Simulation summary

Al₃Rh₂NiY₃ (No. 189) / PBEsol / magnetic moment 0.00 μB per formula unit
Co₄HgTe₄ (No. 139) / r2SCAN+rVV10 / magnetic moment 0.00 μB per formula unit
FeSr₃N₃ (No. 176) / r²SCAN / magnetic moment 0.00 μB per formula unit
scheelite-type ZnCaF₄ / r2SCAN+rVV10 / magnetic moment 0.00 μB per formula unit
IrLaO₃ (No. 63) / r²SCAN / magnetic moment 0.00 μB per formula unit
Na2CoS2 (Ibam) / LDA (remark: other calculations of this phase find no net moment) / magnetic moment 2.99 μB per formula unit
InAg₂Li₄ (No. 65) / PBEsol / magnetic moment 0.00 μB per formula unit
Tl2Pb2Te3 (I-4) / LDA / magnetic moment 0.00 μB per formula unit
Pb₂Te₇O₁₆ (No. 5) / HSE06 / magnetic moment 0.00 μB per formula unit
TiTaN₂ (No. 187) / HSE06+D3(BJ) / magnetic moment 0.98 μB per formula unit
YNaSi₂O₆ (No. 14) / r²SCAN / magnetic moment 0.00 μB per formula unit
BiB3O6 (C2) / r2SCAN+rVV10 / magnetic moment 0.00 μB per formula unit
InCu₂Ho₂ (No. 127) / r²SCAN (remark: 4f moments left out) / magnetic moment 0.00 μB per formula unit
PtYSi (No. 187) / r²SCAN / magnetic moment 0.00 μB per formula unit
WTiInN₂ (No. 12) / r²SCAN / magnetic moment 0.00 μB per formula unit
Tl₂Au₄YLa (No. 166) / r²SCAN / magnetic moment 0.00 μB per formula unit
Rb₂Te₃ (No. 71) / r2SCAN+rVV10 / magnetic moment 0.00 μB per formula unit
Al₃GaFe₄ (No. 47) / PBEsol (remark: other calculations of this phase find no net moment) / magnetic moment 2.73 μB per formula unit
Tl2CaUSe4 (P2/m) / r2SCAN+rVV10 / magnetic moment 2.0 μB per formula unit
SrY3Si4 (Imm2) / r2SCAN+rVV10 (remark: the magnetic order is undecided) / magnetic moment 0.59 μB per formula unit
BiZrCa (No. 139) / r2SCAN+rVV10 / magnetic moment 0.00 μB per formula unit
RuCr₂BaO₆ (No. 12) / r2SCAN+U (remark: the magnetic order is undecided) / magnetic moment 4.0 μB per formula unit
ZrNa₂S₃ (No. 12) / rev-vdW-DF2 / magnetic moment 0.00 μB per formula unit
YZrFeAl3 (R3m) / PBEsol+SOC (remark: another spin order may be lower) / magnetic moment 1.52 μB per formula unit